Simulation summary

Mo2Zn9Ga3 in P-3m1 was studied in r²SCAN, where its resistivity temperature coefficient α at 300 K equals 0.36 % per K, its 77 K resistivity equals 4.1 μΩ·cm, its resistivity of a 8 nm nanowire along the most favorable of the three axes at 300 K equals 39 μΩ·cm, its current-weighted MFP at 300 K equals 8.0 nm, its τ_Drude (300 K) equals 11 fs and its electronic heat conductivity λe at 300 K by the Wiedemann–Franz–Lorenz law equals 28 W/(m K).